Calculated properties

Ni<sub>15</sub>Ti<sub>4</sub>O<sub>24</sub> (P-3m1); r2SCAN+U; unit cell volume (43 atoms): 433.9 Å³
CoTiMoS6 (P2/m); r2SCAN+rVV10; unit cell volume (18 atoms): 328.7 Å³
ordered Al<sub>2</sub>Sn<sub>0.5</sub>Si<sub>0.5</sub>Te (I-4); LDA; unit cell volume: 437.0 Å³; number of atoms in the cell: 16
Na<sub>4</sub>Y<sub>3</sub>InSe<sub>8</sub> (R-3m); r2SCAN+rVV10; unit cell volume (hexagonal axes, Z = 3): 1192 Å³
C (Fd-3m); optB88-vdW; unit cell volume: 45.60 Å³; number of atoms in the cell: 8
Y<sub>2</sub>Co<sub>6</sub>Al<sub>3</sub>B (P-6m2); HSE06 (remark: doubtful); unit cell volume (Z = 1): 177.1 Å³
ScMgRh4Al2 (P4/mmm); r2SCAN; unit cell volume (8 atoms): 114.2 Å³; volume per atom: 14.28 Å³
TaNbNi6 (Cmmm); PBEsol; unit cell volume: 190.3 Å³; number of formula units Z: 2; volume per atom: 11.89 Å³